Calculated properties

Ag₂MnSe₄Zr in Fmm2, #42 by GGA-PBEsol -> total spin moment 0.00 μB per formula unit
GaN₅Ti₂Zn₂ in Cc, #9 by r²SCAN -> total magnetic moment 0.00 μB/formula unit
FeGeN₂ in Pna2₁, #33 by r²SCAN -> total magnetic moment 0.00 μB/formula unit
Cs₂HgPt₂Se₄ in Fmmm, #69 by r²SCAN -> total magnetization per formula unit 0.00 μB
CsKSi₂ in C2/c, #15 by r2SCAN+rVV10 -> total magnetic moment per formula unit 0.00 μB
Mn4Ru8SbAs3 in Pm-3m by AM05 (remark: another spin order may be lower) -> magnetic moment 15.8 μB per formula unit
Ni₂S₃V in P2₁/m, #11 by r2SCAN+rVV10 -> total magnetic moment per formula unit 0.20 μB
F₃Y in R-3c, #167 by r²SCAN -> magnetic moment 0.00 μB/formula unit
Br₆InNiV in P312, #149 by HISS (remark: not the ground state) -> magnetic moment 4.01 μB per formula unit
URuIr2 in P4/mmm by r²SCAN -> net magnetic moment 0.00 μB per formula unit
AsMoO₉Si₂ in P2₁/c, #14 by r2SCAN+U -> magnetic moment 0.00 μB/formula unit
CsSe₆Zr₂ in Immm, #71 by r2SCAN+rVV10 -> total spin moment 0.00 μB/formula unit